Simulation summary

Task: estimate the rVV10 result for As4Te4SeS (P2/m).
Answer: bulk elastic modulus 38 GPa

Q: What does SCAN give for Ti (P6/mmm) (-1.5% uniaxial strain along [0001])?
A: The mean density of states in a window of roughly ±0.2 eV centred on E_F is 0.847 states/eV per atom, the average Fermi velocity is 2.187 10⁵ m/s, the E(ε) − E(0) is 3.607 meV atom⁻¹ and the σ (uniaxial, tension positive) is -3.867 GPa.

Q: What does r²SCAN+D3(BJ) give for TaWS3Se (P3m1)?
A: The heat of formation is -1.01 eV atom⁻¹.

Task: estimate the r²SCAN result for Sr2Pd4Ga3Bi (P-4m2).
Answer: interband ε_2 at 3 eV 5.9 and interband ε_2 at 5 eV 6.3

Q: What does r²SCAN give for Tl3BiNp2O9 (P-3m1)?
A: The separation of the two highest valence bands in the VBM spin channel is 0.14 eV.

Task: estimate the r²SCAN result for BaPdAgSn2 (I-4m2).
Answer: spectral reflectance R(λ) at 450 nm 41 %, spectral reflectance R(λ) at 550 nm 39 %, spectral reflectance R(λ) at 633 nm 52 % and spectral reflectance R(λ) at 650 nm 52 %

Q: What does r²SCAN give for CaAl12O19 (P63mc)?
A: The bulk-to-shear modulus ratio is 1.79, the longitudinal acoustic velocity is 9.66 km/s, the transverse sound velocity is 5.46 km/s, the Debye velocity is 6.08 km/s, the T_D is 865 K and the κ_L,min is 2.6 W/(m·K).

Q: What does r²SCAN give for Ba3Ga3NbSi2O14 (P321)?
A: The one-dimensional r.m.s. amplitude of vibration of barium atoms at 298 K is 0.086 Å, the one-dimensional r.m.s. amplitude of vibration of gallium atoms at 298 K is 0.073 Å, the one-dimensional r.m.s. amplitude of vibration of niobium atoms at 298 K is 0.071 Å, the one-dimensional r.m.s. amplitude of vibration of silicon atoms at 298 K is 0.072 Å and the one-dimensional r.m.s. amplitude of vibration of oxygen atoms at 298 K is 0.098 Å.

Task: estimate the r²SCAN result for KSr4 (R-3m).
Answer: c-axis resistivity–mean free path product 31.43 10⁻¹⁶ Ω m²

Task: estimate the r²SCAN+rVV10 with HSE06 band edges result for a cubic InAs (100)/tetragonal CdSnAs2 (100) stack, lattice match 3 (remark: not checked against measurements).
Answer: E_v(film) - E_v(substrate) -0.07 eV and E_c(film) - E_c(substrate) 0.03 eV

Experimentally, Na2SeO3 (P21/c) has a density of 3.4 g/cm³ (monoclinic).
Q: What does r²SCAN give for Na2SeO3 (P2_1/c)?
A: The E_hull is 0.0 meV atom⁻¹, the cohesive energy per atom is 3.77 eV atom⁻¹ and the density ρ is 3.49 g/cm3.

Q: What does r²SCAN give for Pd2PtAg (Cmmm)?
A: The heat of formation is -0.07 eV atom⁻¹.